Calculated properties

| formula | space group | functional | formation energy [eV per atom] |
|---|---|---|---|
| monoclinic Fe-Sn compound FeSn | C2/m | r2SCAN | 0.14 |
| hexagonal delafossite CuScO2 | - | r2SCAN | -2.60 |
| orthorhombic Mg-Co compound Mg4Co | Ibam | r2SCAN | 0.09 |
| HfZr4Rh | C2/m | r2SCAN | -0.25 |
| triclinic C3H20Cl2N2O5Pt | P-1 | r²SCAN+rVV10 | -0.61 |
| Si2HCl5 | P21/c | rVV10 | -1.07 |
| hexagonal Zr-Ir-Pd-Al compound Zr3Ir2PdAl3 | P-62m | PET-OMat-S (machine-learned potential) | -0.89 |
| orthorhombic Ca-La-Au compound Ca5LaAu6 | Cmmm | r2SCAN | -0.83 |